Simulation summary

According to GGA-PBEsol, trigonal Na₆O₂S (P-31m) has a ΔH_f of -1.12 eV per atom. At the HSE06+D3 level, POBr3 (Aem2) shows an average electron effective mass of 1.76 mₑ. At the PET-OMat-S (machine-learned potential) level, trigonal Y₃As₂Bi (P-3m1) ((0001) in-plane biaxial strain of -1.6%) shows a min. optical phonon freq. at Γ (imag. as negative) of 77.15 cm⁻¹. At the r2SCAN+rVV10 level, Pt(111) on LaGaO3(120) (orthorhombic perovskite structure) shows an equilibrium interface separation d_eq of 1.90 Å. At the r2SCAN+U and HSE06 level, triclinic ZnFeSn₂O₆ (P1) (remark: signs depend on the cell's orientation) shows a piezoelectric strain tensor component d31 of 0.5 pC/N, a piezoelectric strain tensor component d32 of -1.7 pC/N, a piezoelectric strain tensor component d33 of -2.1 pC/N, a piezoelectric strain tensor component d34 of -1.9 pC/N, a piezoelectric strain tensor component d35 of -9.7 pC/N and a piezoelectric strain tensor component d36 of -1.7 pC/N. According to r2SCAN+rVV10, rhombohedral Cu₂TcCl₆ (R-3) has an out-of-plane distance between a layer's outermost nuclei of 2.80 Å, a stacking period per layer in the parent crystal of 5.74 Å and a shortest interlayer contact of 3.55 Å. According to r²SCAN, LuMo6Se8 (R-3) has a mean energy of the filled selenium 4p states measured from the Fermi level of -3.60 eV. According to HSE06 with spin–orbit coupling, monoclinic AuAsO₃ (C2/m) has an undoped electrical conductivity over relaxation time along the third principal axis at 300 K of 0.0031 ×10¹⁸ per Ω m s, an undoped electrical conductivity over relaxation time along the third principal axis at 600 K of 0.15 ×10¹⁸ per Ω m s and an undoped electrical conductivity over relaxation time along the third principal axis at 900 K of 0.68 ×10¹⁸ per Ω m s. According to r²SCAN, monoclinic Na₃Er(PO₄)₂ (C2/m) has a m_h* along b of 2.4 mₑ and a c-axis hole mass m_h,c of 4.0 mₑ. According to r2SCAN with HSE06 band edges, interstitial hydrogen in delafossite CuRhO₂ (R-3m) (under the most favorable growth conditions for the defect) has a defect formation energy E^f for a mid-gap Fermi level of 1.59 eV. At the mBEEF level, orthorhombic Zr₂TaRu₆Al₃ (Cmmm) shows a calculated band gap of 0.00 eV. According to r2SCAN with spin–orbit coupling, monoclinic LaBi₃S₆ (P2₁/m) (remark: The undoped crystal's own electrons and holes change the coefficient by 10 μV/K or more up to 10¹⁸ per cm³ at 900 K, and the second set's often at heavier doping and lower temperature too. Those values hang on the gap, and on giving electrons and holes the same relaxation time. r2SCAN usually makes a gap too narrow. HSE06 gives these bands a gap of 1.32 eV) has a S (undoped, highest-σ direction, 600 K) of -312 uV/K, a S (undoped, highest-σ direction, 900 K) of -209 uV/K, an intrinsic thermopower along the second most conductive direction at 600 K of -309 uV/K, an intrinsic thermopower along the second most conductive direction at 900 K of -183 uV/K, a zero-doping Seebeck coefficient at 600 K in the third most conductive principal direction of 176 uV/K and a zero-doping Seebeck coefficient at 900 K in the third most conductive principal direction of 132 uV/K. At the HSE06 with spin–orbit coupling level, hole carriers in rhombohedral SrIn₂P₂ (R-3m) shows a 300 K Seebeck coefficient when doped to 1e+18 carriers per cubic centimeter of 332 uV/K, a 300 K Seebeck coefficient when doped to 1e+19 carriers per cubic centimeter of 152 uV/K and a 300 K Seebeck coefficient when doped to 1e+20 carriers per cubic centimeter of 44 uV/K. At the GGA-PBEsol level, trigonal MgCd₂O₃ (P3m1) shows a mean atomic volume of 14.8 Å^3/atom. According to r²SCAN, Li5OsO5 (C2/m) has an average QTAIM charge of Li of 0.89 e, an average QTAIM charge of Os of 2.33 e and an average QTAIM charge of O of -1.36 e. At the r²SCAN level, FeNi2ZnN (P4/mmm) shows an average QTAIM charge of Fe of 0.67 e, an average QTAIM charge of Ni of 0.25 e, an average QTAIM charge of Zn of 0.18 e and an average QTAIM charge of N of -1.34 e. According to r²SCAN, trigonal BaMgBe₂(BO₃)₂F₂ (P-3c1) has an electric field gradient V_zz at Ba of 8.04 ×10²¹ V/m², an EFG asymmetry parameter η at the Ba site of 0.00, an absolute value of eQV_zz/h at the barium nucleus of 45.9 MHz, a highest nuclear quadrupole resonance frequency of barium of 23.0 MHz, an electric field gradient V_zz at Mg of -0.85 ×10²¹ V/m² and an EFG asymmetry parameter η at the Mg site of 0.00. According to r2SCAN+rVV10, triclinic C₁₆H₁₂O₅ (P-1) has a hole effective mass at 5° from the a axis of 1.5 mₑ, a hole eff. mass (20° from [11−1]) of 13 mₑ and a hole eff. mass (16° from [111]) of 44 mₑ. At the r²SCAN level, tetragonal VPt₂Ag (P4/mmm) shows a Weiss temperature θ_W of -368 K. At the r2SCAN+rVV10 level, triclinic C₁₀H₁₈Cl₂CoN₆ (P-1) shows an average QTAIM charge of Co of 1.21 e, an average QTAIM charge of C of 0.27 e, an average QTAIM charge of N of -0.98 e, an average QTAIM charge of H of 0.18 e and an average QTAIM charge of Cl of -0.69 e. According to r²SCAN, the (310) surface of Ni2AlO4 (Fd-3m) (remark: on (310), next to Al and O) has an energy of dissociatively adsorbed H₂ with adjacent fragments, using the r²SCAN functional of -1.30 eV. According to r²SCAN, tetragonal LuCoBN (P4/nmm) has a calculated band gap of 0.00 eV. At the r²SCAN level, monoclinic Na₃LiZnRuO₆ (C2) shows a maximum local spin magnetic moment μ_spin within a sphere of 1.16 Bohr magnetons. According to r2SCAN shifted to the HSE06 gap, trigonal lithium strontium germanate (P3₁21) has a lowest photon energy with direct absorption coefficient α_dir ≥ 1 μm⁻¹ of 5.81 eV, a calculated optical absorption onset relative to E_g of 0.03 eV, a lowest photon energy with direct absorption coefficient α_dir ≥ 10 μm⁻¹ of 6.37 eV, an α_direct at λ = 589 nm of 0.00 per μm and an ideal solar conversion efficiency of a 0.5 micron thick PV cell without phonon-assisted absorption of 0.0 %. At the r2SCAN+rVV10 level, triclinic NaTc₂Br₈ (P-1) shows a mean atomic volume of 28.0 Å^3/atom. According to r2SCAN+rVV10 with HSE06 band edges, a W(110) coating on HfO₂(−111) (baddeleyite type) has an electron injection barrier of 1.85 eV. At the r2SCAN+rVV10 level, melt-quenched amorphous 76.5SiO₂–23.5Y₂O₃ (mol%) (remark: a learned potential made the glass) shows a density (d) of 3.533 g/cm3, a Young's modulus of 82.540 GPa, an average cation coordination of 4.955, a mean bond distance of 1.970 Å and a formation energy per atom of -3.308 eV per atom. At the HSE level, Ca4Ni5P5 (Cmcm) shows a calculated band gap of 0.00 eV. According to r²SCAN, orthorhombic Ca₃Ga₂Sn₂ (Immm) has an average QTAIM charge of Ca of 1.38 e, an average QTAIM charge of Ga of -0.70 e and an average QTAIM charge of Sn of -1.37 e. At the r2SCAN with HSE06 band edges level, a titanium substitutional on zirconium in polar orthorhombic zirconia shows a (0/2+) charge transition level above the VBM of 0.89 eV, a (0/2+) charge transition level below the CBM of 4.61 eV, a (−/0) charge transition level above the VBM of 4.01 eV, a (−/0) charge transition level below the CBM of 1.48 eV, a (2−/−) charge transition level above the VBM of 4.84 eV and a (2−/−) charge transition level below the CBM of 0.65 eV. According to r²SCAN, orthorhombic Ta₃Ni₂Pt₃ (Immm) has a shortest Ta–Ni distance of 2.59 Å, a shortest Ni–Pt distance of 2.67 Å and a shortest Ta–Pt distance of 2.79 Å. According to r2SCAN+rVV10, monoclinic Na₂CePaSe₄ (P2/m) has a net spin moment of 0.38 μB/atom.